[r²SCAN] Ag2ZnSiS4 in Pc: 46 component of the elastic stiffness tensor in Voigt notation = -0.7 GPa
[r²SCAN] FeNi4 in Immm: a = 2.477 angstrom, unit-cell parameter b = 3.501 angstrom, unit-cell parameter c = 12.43 angstrom, calculated density = 8.953 g/cm3, average nearest-neighbor distance = 2.456 angstrom, shortest bond length from Ni to its first coordination sphere = 2.451 angstrom [observed: Fe0.2Ni0.8 (alloy, fcc, Fm-3m): density = 8.65 g/cm³ (298 K)]
[r²SCAN] Mg2ZnN2 in I4/mmm, hole self-trapping (remark: no self-trapped carrier was found): EST = 0.00 eV
[r2SCAN with spin–orbit coupling] Na2PdH2 in I4/mmm (remark: The undoped crystal's own electrons and holes change the coefficient by 10 μV/K or more up to 10²⁰ per cm³ at 300 K, up to 10²¹ at 600 K and up to 10²¹ at 900 K, and the second set's often at heavier doping and lower temperature too. Those values, of which some even have their sign reversed, hang on the overlap, and on giving electrons and holes the same relaxation time. r2SCAN can close a real gap. HSE06 gives these bands no gap): S (undoped, τ ∝ 1/DOS, 300 K) = -15 μV K⁻¹, S (undoped, τ ∝ 1/DOS, 600 K) = -29 μV K⁻¹, S (undoped, τ ∝ 1/DOS, 900 K) = -40 μV K⁻¹